Q: What does PET-OMat-S (machine-learned potential) give for Mo1 Pd12 (space group Im$\bar{3}$)?
A: The volume of the conventional unit cell (26 atoms) is 411.9 Å³.

Task: estimate the PET-OMAD-S (machine-learned potential) result for Ge2 Y1 (space group P6/mmm).
Answer: volume of the conventional unit cell 62.71 Å³ and number of formula units Z 1